Calculated properties

According to DFT (r2SCAN), Sc3Ru4Ga (P4/mmm) has an electronic DOS at the Fermi energy of 0.89 per eV per atom. At the DFT (r2SCAN) level, orthorhombic Sr2Pt5Ge4 (Fmmm) shows an electronic DOS at the Fermi energy of 0.46 per eV per atom. At the DFT (r2SCAN) level, hexagonal YCdZn (P-62m) shows an electronic DOS at the Fermi energy of 0.58 per eV per atom. According to DFT (r2SCAN), rhombohedral Ni2Rh2Ir (R-3m) has an electronic DOS at the Fermi energy of 1.20 per eV per atom.